Computed values

Be3Ti (R-3m) was studied in r2SCAN, where its cell volume (hexagonal axes) equals 367.9 Å³, its number of atoms in the cell equals 36 and its volume per atom equals 10.22 Å³.

Co3Rh (P-6m2) was studied in PBEsol, where its unit cell volume (4 atoms) equals 45.74 Å³.

L12 GePt3 was studied in rev-vdW-DF2, where its volume of the unit cell (Z = 1) equals 62.31 Å³ and its volume per atom equals 15.58 Å³.

Within SevenNet-l3i5 (machine-learned potential), Zr3In3Al2 (P-62m) (remark: doubtful: it relaxed to a cell whose proportions differ from the given one's by over 8%) is found to have a cell volume V (Z = 1) of 168.6 Å³.